Computed values

| formula | space group | method | remark | result |
|---|---|---|---|---|
| MnAl(HPO₄)₂(OH)·6H₂O | P1̄ | hybrid DFT (HSE06) | - | maximum magnitude of the atomic-sphere moment μ(Mn) 4.26 μB |
| YHf2Zr3N6 | C2/m | DFT (r2SCAN) | metallic, and in good metals electrons carry most of the heat | ratio of bulk modulus to shear modulus 1.55; speed of longitudinal sound waves 7.15 km s⁻¹; shear wave velocity 4.21 km s⁻¹; mean sound speed 4.67 km s⁻¹; θ_Debye 603 K; minimum lattice thermal conductivity 1.6 W/m·K |
| ZnIn₂S₄ | P2/m | r2SCAN+rVV10 | - | VBM-referenced center of mass of the occupied S 3p partial DOS -2.19 eV |
| NiAgCu₂ | R3m | hybrid DFT (HSE06) | - | theoretical VBM–CBM gap 0.00 eV |